First-principles data

AuSn4 with Pt on 1 of 4 Au sites and Bi on 6 of 16 Sn sites by DFT (r2SCAN) (remark: it fails the test of stability) -> volume change on formation from the elements -2.78 %, formation energy relative to the pure elements -0.0806 eV/atom, formation energy relative to competing phases 0.0767 eV/atom